Simulation summary

| Formula | Symmetry | Theory | Result |
|---|---|---|---|
| Ba3Ti3O8 | P4/mmm | r²SCAN | volume of the unit cell 194.0 Å³; number of formula units Z 1 |
| LaZrCo2Ge2 | P-3m1 | HSE | volume of the unit cell 109.4 Å³; number of formula units Z 1 |
| Na3Tl2InO6 | C2/m | r²SCAN+D3(BJ)-ATM | volume of the unit cell 310.7 Å³; number of atoms in the cell 24 |
| silicon diselenide | P42/mnm | rev-vdW-DF2 | volume of the unit cell 129.4 Å³; number of formula units Z 2 |
| wurtzite gallium phosphide | - | rSCAN | volume of the unit cell (Z = 2) 82.19 Å³ |
| Hf2MnFeRu4 | I4/mmm | r²SCAN | volume of the unit cell 242.0 Å³; number of atoms in the cell 16; volume per atom 15.12 Å³ |
| Mg2ZnSeS2 | Cmc21 | HSE | volume of the unit cell 549.6 Å³; number of atoms in the cell 24 |
| Zn6Si2NF | Fm-3m | WC | volume of the unit cell (40 atoms) 567.7 Å³ |
| Ge4SSe3 | P4/mmm | PET-OMAD-S (machine-learned potential) | volume of the unit cell 167.2 Å³; number of atoms in the cell 8 |
| Ho2Sb5 | P21/m | r²SCAN+rVV10 | volume of the unit cell 780.6 Å³; number of atoms in the cell 28 |
| MgBi2Te4 | R-3m | optB88-vdW | volume of the unit cell (hexagonal axes, 21 atoms) 697.7 Å³ |
| Au3Cu | Pmmn | HISS | volume of the unit cell 130.5 Å³; number of atoms in the cell 8; volume per atom 16.31 Å³ |